Li2Fe3TeO8 (space group P63mc) was studied in PBEsol (remark: another spin order may be lower), where its magnetic moment equals 12.48 μB/formula unit.
KNb2S4 (space group Pmm2) was studied in r²SCAN (remark: the magnetic order is undecided), where its magnetic moment equals 0.10 μB/formula unit.
Sn6Sb4OTe (space group Cm) was studied in r²SCAN, where its magnetic moment equals 0.00 μB/formula unit.
Within r²SCAN+U, Cd2Co3O8 (space group P-1) is found to have a magnetic moment of 1.00 μB/formula unit.